DFT results

- CaY2H6 (Immm): DFT-r2SCAN magnetic moment 0.00 μB per formula unit
- Rb4CoH6 (#229): DFT-r2SCAN total spin moment 0.00 μB per formula unit
- Zr3Cr2Ga6 (#59): DFT-r2SCAN net moment 0.00 μB/formula unit
- Sr2WO4S (#14): DFT-r2SCAN net magnetic moment 0.00 μB per formula unit
- Ti2CoCu (P4mm): DFT-r2SCAN (remark: another spin order may be lower) total spin moment 1.00 μB per formula unit
- GaAlO3 (#33): DFT-r2SCAN magnetic moment per formula unit 0.00 μB
- AuCrF6 (#148): r2SCAN+U magnetic moment 1.00 μB per formula unit
- NaCaAu2Sb2 (#156): r2SCAN+rVV10 magnetic moment 0.00 μB per formula unit
- TlLaSe2 (#166): DFT-r2SCAN net magnetic moment 0.00 μB/formula unit
- NbMoV2O8 (#47): DFT-PBE (remark: another spin order may be lower) total magnetic moment 3.94 μB/formula unit
- FeCo2S4 (#12): DFT-PBE (remark: another spin order may be lower) total magnetic moment 1.84 μB per formula unit
- TbFeB4 (#55): DFT-r2SCAN (remark: 4f moments left out; the magnetic order is undecided) magnetic moment 1.48 μB per formula unit